{"formula": "glassy Fe–Cr–Mo–B (58 at.% Fe, 7 at.% Cr, 7 at.% Mo and 28 at.% B)", "xc": "r²SCAN", "remark": "a learned potential made the glass", "density [g/cm³]": 7.368, "mean coordination": 11.975, "mean bond length [Å]": 2.449, "formation energy [eV/atom]": 0.030}
{"formula": "MgZnSe2", "sg": "P-4m2, #115", "case": "+2.25% biaxial strain parallel to (001)", "xc": "HSE06", "theoretical band gap [eV]": 2.73}
{"formula": "α-AgF2(010) surface", "case": "outermost layer F, subsurface Ag", "xc": "r²SCAN", "moment within spheres of topmost atoms (Ag) [μB]": 0.48}
{"formula": "TiTa3Mo2", "sg": "P4/mmm, #123", "xc": "r²SCAN", "interband ε2 (3 eV)": 18, "interband ε2 (5 eV)": 16}
{"formula": "ErBe13", "sg": "Fm-3c", "xc": "r²SCAN", "highest phonon energy [meV]": 90}
{"formula": "Ga2AlBSb4", "sg": "R3m, #160", "xc": "HSE06", "remark": "doubtful: it includes the strain energy of another functional's geometry", "energy of formation [eV/atom]": 0.02}
{"formula": "ScIr3Si7", "sg": "R-3c, #167", "xc": "HSE06 + SOC", "undoped Seebeck coefficient (300 K) [μV/K]": -40, "undoped Seebeck coefficient (600 K) [μV/K]": -34, "undoped Seebeck coefficient (900 K) [μV/K]": -20}
{"formula": "crystalline ZrAlN2 on amorphous HfO2 with 4.5 O/nm² between them", "xc": "r2SCAN with HSE06 band edges", "remark": "a learned potential made the glass; doubtful", "hole barrier [eV]": 4.187}
{"formula": "Rb4SnO4", "sg": "P-1, #2", "case": "free carriers (electrons)", "xc": "r2SCAN + SOC", "Seebeck coefficient at 300 K (doping 1e+18 per cm³) [μV/K]": -383, "Seebeck coefficient at 300 K (doping 1e+19 per cm³) [μV/K]": -194, "Seebeck coefficient at 300 K (doping 1e+20 per cm³) [μV/K]": -59}
{"formula": "Ba3Cr2NpO9", "sg": "P-3m1, #164", "xc": "r2SCAN+U", "energy above hull [meV/atom]": 0.0, "density [g/cm³]": 7.31, "formation energy with spin-orbit coupling [eV/atom]": -3.038}
{"formula": "NbFeRu2", "sg": "P4/mmm, #123", "xc": "r²SCAN", "net moment [μB/atom]": 0.00}
{"formula": "CaPdIrO6", "sg": "P-31c, #163", "xc": "r²SCAN", "mean Bader basin volume (Ca) [Å³]": 12.3, "mean Bader basin volume (Pd) [Å³]": 10.9, "mean Bader basin volume (Ir) [Å³]": 10.8, "mean Bader basin volume (O) [Å³]": 13.5}
{"formula": "BaSc2S4", "sg": "Cmcm, #63", "xc": "r²SCAN", "shear modulus [GPa]": 39.2, "Young's modulus [GPa]": 99.4, "Poisson ratio": 0.27, "density [g/cm³]": 3.69, "hydrostatic bulk modulus [GPa]": 71.2, "universal anisotropy index": 0.24}
{"formula": "SrNiC", "sg": "P42/mmc, #131", "xc": "v2-sregTM", "density of states within about 0.4 eV of the Fermi level [states/eV per atom]": 0.464}
{"formula": "U2SnN2", "sg": "I4/mmm, #139", "xc": "r²SCAN", "plasma frequency [eV]": 2.95, "rms Fermi velocity [×10⁵ m/s]": 2.71, "resistivity times mean free path [×10⁻¹⁶ Ω m²]": 23.3, "lowest plasma frequency [eV]": 1.09, "highest plasma frequency [eV]": 3.53, "resistivity times mean free path along best axis [×10⁻¹⁶ Ω m²]": 17.6}
{"formula": "Ac2Ni2HfSb2F4", "sg": "P-3m1, #164", "xc": "HSE06", "density [g/cm³]": 8.93, "energy above competing phases [meV/atom]": 19}
{"formula": "Ti9In3O2", "sg": "C2, #5", "xc": "r²SCAN", "resistivity times mean free path along worst axis [×10⁻¹⁶ Ω m²]": 79.3}
{"formula": "LiPb2PaS5", "sg": "Cmc21, #36", "xc": "r2SCAN+rVV10", "energy above hull [meV/atom]": 23, "cohesive energy [eV/atom]": 4.58, "density [g/cm³]": 6.17, "formation energy with spin-orbit coupling [eV/atom]": -1.189}
{"formula": "SrAuSi3", "sg": "I4mm, #107", "xc": "HSEsol", "energy of formation [eV/atom]": -0.39}
{"formula": "GaSc2Al2N5", "sg": "C2, #5", "xc": "optPBE-vdW", "energy of mixing from GaAl4N5 and GaSc4N5 in the I-4 structure [meV/atom]": 43.72}
{"formula": "Cs2SeI4", "sg": "I4/mmm, #139", "case": "-1.5% biaxial strain parallel to (001)", "xc": "GGA-PBEsol", "lowest optical phonon at the zone centre (negative if imaginary) [cm⁻¹]": 13.31, "mean electronic relative permittivity": 4.229, "long-wavelength refractive index (mean over directions)": 2.056}
{"formula": "Rb4Bi2Si2O7(CO3)2", "sg": "C2, #5", "xc": "r2SCAN+rVV10", "energy of formation [eV/atom]": -2.11}
{"formula": "CeAcN2I", "sg": "P21/m, #11", "xc": "r2SCAN+rVV10", "energy above hull [meV/atom]": 0.0, "cohesive energy [eV/atom]": 5.59, "density [g/cm³]": 6.72, "formation energy with spin-orbit coupling [eV/atom]": -1.740}
{"formula": "La2Zn2Sn", "sg": "P4/mbm, #127", "xc": "r²SCAN", "states at Fermi level with spin-orbit coupling [per eV per atom]": 0.51}